Calculated properties

Compound & Symmetry & Method & Spin-orbit split-off energy [eV] & Valence-band spin splitting [meV] & Energy separation of the spin-split conduction bands [meV] & k-linear conduction-band spin-splitting coefficient [eV Å] \\
\hline
BaGaSnH & P3m1 & r²SCAN+SOC & 0.36 & 0.00 & 0.00 & 0.22 \\